formula & space group & functional & calculated direct band gap [eV] \\
\hline
Ba3Lu2S6 & I4/mmm & r²SCAN+D3(BJ) & 1.831 \\